1. NiAs-type VTe (P6<sub>3</sub>/mmc, no. 194), temperature: 300: r2SCAN Γ<sub>4ph</sub>/Γ<sub>total</sub> of heat-carrying phonons at room temperature (r2SCAN, BTE) 8.3 %, r2SCAN BTE mean free path Λ<sub>50</sub> at 50% thermal conductivity accumulation at room temperature 33.3 nm